DFT results

compound & system & functional & calculated energy gap [eV] \\
\hline
T′-phase lanthanum copper oxide & applied [100]–[001] shear of +3.6% & DFT (LDA) & 0.00 \\